We ran r²SCAN on HgHf(BO3)2 [R-3] and found that its conventional cell volume (hexagonal axes) is 337.2 Å³ and its number of atoms in the cell is 30.
We ran GGA-PBEsol on Ag₂FBr [P4/mmm] and found that its cell volume V (Z = 1) is 75.84 Å³.